HSE06 + SOC run on Hg0.1875Cd0.8125S/Hg0.625Cd0.375S interface grown on InP(001) finished: electron barrier from the first layer into the second = -0.496 eV, hole barrier from the first layer into the second = -0.305 eV, computed first layer's gap = 1.727 eV, computed second layer's gap = 0.926 eV